Simulation summary

At the r²SCAN+U level, V4Nb2O9 (P-3c1) shows a calculated Kane energy at the minimum direct band gap of 0.22 eV, a calculated absorption onset relative to the band gap of 0.03 eV, a birefringence (λ = 589 nm) of 0.341 and a refractive index at 589 nm of 1.91.
According to r²SCAN+rVV10, SnGaCsS4 (P2/c) has a calculated Kane energy at the minimum direct band gap of 0.00 eV.